First-principles data

Task: estimate the DFT-HSE06 result for AgHg2GaSe4 [I-42m] (on the lattice of AgCd2GaSe4).
Answer: computed smallest direct gap 0.611 eV